r²SCAN predicts that TaIr$_3$In$_2$ (P4/mmm) has a permittivity at 633 nm (ε1) of -2.5 and a permittivity at 633 nm (ε2) of 17.